Simulation summary

hybrid DFT (HSE06) run on C2SeTeZr4 (space group #187) finished: average volume per atom = 17.1 Å³ per atom